compound & space group & functional & E_inv (r2SCAN, negative for inverted bands) [eV] \\
\hline
BiIn2BaSb & R-3m, #166 & r²SCAN with spin-orbit coupling & -0.82 \\